First-principles data

crystal; symmetry; theory; position of the strongest Raman peak above 50 cm⁻¹ [cm^-1]; scattering efficiency S of the strongest band at Raman shifts above 50 cm⁻¹ [10⁻⁹ per cm and steradian]; differential Raman cross-section per unit volume summed over all non-LO lines above 50 cm⁻¹ [10⁻⁹ per cm and steradian]; area fraction of the strongest peak in the Raman spectrum [%]; highest zone-centre vibrational wavenumber excluding the longitudinal-optical (LO) shift [cm^-1]
SrAg2S2; P-3m1; DFT (r2SCAN); 64; 1189.7; 2555.8; 47; 258